DFT results

modderite (cobalt arsenide); PET-OMat-S (machine-learned potential); energy of formation: -0.29 eV per atom [experiment: formation enthalpy -40.6 kJ/mol (298.15 K)]
Na2HgSiSe4 [I-4]; r2SCANh; net moment: 0.00 μB per atom
Ca₃Zn₄P₂ [P6̄2m]; r²SCAN; interband ε2 (0.5 eV): 3.7; interband ε2 (0.75 eV): 6.7; interband ε2 (1 eV): 2.7; interband ε2 (1.25 eV): 7.8; interband ε2 (1.5 eV): 13; interband ε2 (2 eV): 15
β-gallium nitride, +2.4% biaxial strain in the (110) plane, other dimensions held; PBEsol+D3(BJ); energy relative to the unstrained cell: 18.31 meV/atom; mean in-plane stress, positive in tension: 10.38 GPa
Ni2Np7O16 [I41/amd]; r2SCAN+U; energy of formation: -3.28 eV per atom
MgSc₂Ir(110) surface [Fm3̄m], 9.4 Å film; BLYP; work function: 3.00 eV
YAu₂Al₃ [C2/m]; r²SCAN; interband ε2 (0.5 eV): 84; interband ε2 (0.75 eV): 53; interband ε2 (1 eV): 41; interband ε2 (1.25 eV): 27; interband ε2 (1.5 eV): 20; interband ε2 (2 eV): 17
LaAg₄Al₂ [I4/mmm]; r²SCAN; width of hyperbolic range: 0.00 eV; mean interband ε2 from 800 to 2500 nm: 30
MnGeOSe [P4/nmm]; r2SCAN+rVV10; electrons per atom (filled shells, O 2p): 5.0; band centre from the valence band top (filled shells, O 2p): -4.83 eV; electrons per atom (filled shells, Se 4p): 4.8; band centre from the valence band top (filled shells, Se 4p): -3.03 eV
tantalum tetrafluoride [I4/mmm], -1% biaxial strain in the (001) plane; HSE06+D3(BJ); calculated band gap: 0.00 eV
WS₄ [C2]; r2SCAN+rVV10; energy of formation: -0.53 eV per atom
Ni3Zn2Al [P4/mmm]; r²SCAN; electrons per atom (filled shells, Ni 3d): 9.0; band centre from the Fermi level (filled shells, Ni 3d): -2.09 eV; electrons per atom (filled shells, Zn 3d): 10; band centre from the Fermi level (filled shells, Zn 3d): -7.52 eV; electrons per atom (filled shells, Al 3p): 2.6; band centre from the Fermi level (filled shells, Al 3p): -4.56 eV
VWO₄ [Pna2₁]; r2SCAN+U; bulk over shear modulus: 2.05; longitudinal sound speed: 7.04 km/s; transverse sound speed: 3.83 km/s; mean sound speed: 4.27 km/s; Debye temperature: 578 K; minimum lattice thermal conductivity: 1.7 W/(m K)
FePt4Pd4 [I4/mmm]; PBEsol+DMFT; largest lasting moment of a d shell in the paramagnet: 3.007 μB; largest instantaneous moment of a d shell: 3.121 μB
Ir₅Co₄ [I4/mmm]; r2SCAN+rVV10 (remark: not the ground state; doubtful: it includes the strain energy of another functional's geometry); energy of formation: 0.09 eV per atom
TaMoB [P4/mbm]; r²SCAN; energy of formation: -0.50 eV per atom
Tl3AgMg2F9 [C2/m]; r²SCAN; energy of formation: -2.56 eV per atom
Mg₅RhAg₄ [P4/mmm]; r²SCAN; width of hyperbolic range: 0.00 eV; mean interband ε2 from 800 to 2500 nm: 32
Ni₈Sn [I4/mmm]; r²SCAN; mean Bader charge (Ni): -0.07 e; mean Bader charge (Sn): 0.58 e
AgCuTl₂S₄ [I4̄2m], +1.2% biaxial strain in the (001) plane; r²SCAN; energy relative to the unstrained cell: 0.969 meV/atom; mean in-plane stress, positive in tension: 0.540 GPa
AgCrGeSe₃ [Cmcm]; r2SCAN shifted to the HSE06 gap; refractive index at long wavelengths: 3.49; electronic permittivity: 12.1; refractive index at 589 nm: 4.58; birefringence at long wavelengths: 0.308; birefringence at 589 nm: 0.950; onset of direct absorption at 1 per μm: 1.63 eV
MgCr5S8 [I-4m2]; r2SCAN+U and HSE06 (remark: signs depend on the cell's orientation); piezoelectric strain coefficient (d15): 5.9 pC/N; piezoelectric strain coefficient (d31): -2.0 pC/N
Y2Au4GaAl3 [P-4m2]; r²SCAN; reflectance (450 nm): 47 %; reflectance (550 nm): 47 %; reflectance (633 nm): 54 %; reflectance (650 nm): 56 %
Ti11CrGa6 [P-62m]; PBEsol+DMFT at 600 K with a fixed double counting, paramagnetic; paramagnet's gap by DMFT: 0.0 eV; mass enhancement by DMFT: 1.49; electronic heat capacity coefficient γ by DMFT, per formula unit: 105.1 mJ/(mol K²); instantaneous local moment by DMFT: 2.87 μB; lasting local moment by DMFT: 1.92 μB